First-principles data

CsLuHgTe3 (Cmcm) by r2SCAN+rVV10 => magnetic moment 0.00 μB/formula unit
Li2MoBr6 (R-3) by r2SCAN => magnetic moment 2.00 μB/formula unit
TaV4S8 (C2/m, no. 12) by r2SCAN (remark: another spin order may be lower) => magnetic moment 7.02 μB/formula unit
V3Mn2ReCo3Pt3 (P-1, no. 2) by LDA (remark: another spin order may be lower) => magnetic moment 3.05 μB/formula unit
GdFe2Si2 (I4/mmm, no. 139) by LDA (VWN) => magnetic moment 7.04 μB/formula unit
CoTh2N3 (Immm, no. 71) by r2SCAN => magnetic moment 0.00 μB/formula unit
Hf(SO3)2 (P21/c, no. 14) by r2SCAN => magnetic moment 0.00 μB/formula unit
CaIrO4 (P2/c, no. 13) by r2SCAN => magnetic moment 0.00 μB/formula unit
ScRuZn2 (I4/mmm) by r2SCAN => magnetic moment 0.00 μB/formula unit
tantalum disilicide (I4/mmm, no. 139) by r2SCAN+rVV10 => magnetic moment 0.00 μB/formula unit
Zn2NiSeO6 (R3, no. 146) by r2SCAN+U => magnetic moment 0.00 μB/formula unit
NiIr3Co4 (C222, no. 21) by LDA (remark: another spin order may be lower) => magnetic moment 5.15 μB/formula unit